First-principles data

We ran r2SCAN on Ca5 Ga2 N4 (Cmce) (at 600 K) and found that its 50% quantile of the κL-weighted phonon frequency distribution is 60 1/cm and its 90% quantile of the κL-weighted phonon frequency distribution is 194 1/cm.
We ran r2SCAN+U on Sr6YFe(BO3)6 (R-3) (at 300 K) and found that its 50% quantile of the κL-weighted phonon frequency distribution is 54 1/cm and its 90% quantile of the κL-weighted phonon frequency distribution is 148 1/cm.
When Hg-1223 (Ba₂Ca₂Cu₃HgO₈) (at 300 K) is calculated with r2SCAN, the 50% quantile of the κL-weighted phonon frequency distribution is 114 1/cm and the 90% quantile of the κL-weighted phonon frequency distribution is 316 1/cm.
We ran r2SCAN on Ca1 F6 Sr1 Zn1 (P3̄1c) (at 300 K) and found that its 50% quantile of the κL-weighted phonon frequency distribution is 44 1/cm and its 90% quantile of the κL-weighted phonon frequency distribution is 147 1/cm.